formula	symmetry	system	theory	remark	result	experiment
cubic RhPSe	P213	substitutional fluorine on the selenium site	r2SCAN with HSE06 band edges	-	(+/0) charge transition level above the VBM 1.50 eV; (+/0) charge transition level below the CBM 0.35 eV	-
Rb3WH7	Fmm2	-	DFT-r2SCAN	-	Rb 4p PDOS per atom integrated over occupied states 6.0; occupied Rb 4p band center relative to the valence band maximum -11.41 eV; W 5d PDOS per atom integrated over occupied states 4.9; occupied W 5d band center relative to the valence band maximum -1.80 eV; H 1s PDOS per atom integrated over occupied states 1.3; occupied H 1s band center relative to the valence band maximum -2.74 eV	-
tetragonal ordered Cd0.75Zn0.25Pt	I4/mmm	-	DFT-r2SCAN	-	V/N 16.3 Å3/atom	-
orthorhombic diindium tritelluride (In2Te3)	Imm2	-	DFT-HSE06	-	computed Eg^dir 0.97 eV; computed Eg (with SOC) 0.85 eV; computed smallest same-k valence-to-conduction gap with SOC 0.85 eV	In2Te3 (F-43m): smallest direct gap = 1.14 eV (298 K); In2Te3 (sphalerite, high-temperature, F-43m): band gap = 1.0 eV (298 K, approximate)
tetragonal In2Ra3O5Cl2	I4/mmm	-	DFT-r2SCAN	-	E_hull 0.0 meV per atom; cohesive energy per atom 4.60 eV/atom; calculated density 7.35 g/cm³; formation energy per atom including spin-orbit coupling -2.434 eV/atom	-
BiAs7Se12	Pm	-	r2SCAN+D3(BJ)	-	orientationally averaged effective hole mass (harmonic average) 0.779 m0	-
orthorhombic OsLi3Cl8	C222	-	r2SCAN shifted to the HSE06 gap	-	na(589 nm) 2.21; n (E ∥ b, λ = 589 nm) 2.34; c-axis refractive index at 589 nm 2.54	-
columbite-type magnesium metavanadate	Pbcn	substitutional silicon on the vanadium site	r2SCAN with HSE06 band edges	further charges may be stable	(2+/0) charge transition level below the CBM 2.82 eV; (0/-) charge transition level above the VBM 1.38 eV; (0/-) charge transition level below the CBM 2.18 eV	-